Formula & Theory & Calculated smallest valence-to-conduction band separation at the same k-point [eV] & Crystallographic density D_x [g/cc] & Formation energy with respect to competing phases [meV atom⁻¹] \\
\hline
stannite-type InZn2CuS4 & HSE06+D3 & 2.20 & 4.55 & 3 \\